Q: What does r²SCAN+rVV10 give for Cs2NdGdS4 (No. 164)?
A: The total magnetization excluding the 4f moments of neodymium is 0.00 μB per formula unit.